Calculated properties

crystal; space group; method; unit cell volume [Å³]; number of formula units Z
MoNi6Al; Fm-3m; r2SCAN; 361.0; 4